{"compound": "tetragonal Tl5S2Br", "space_group": "I4/mcm, #140", "method": "r2SCAN+rVV10", "cell volume [Å³]": 916.8, "number of formula units Z": 4}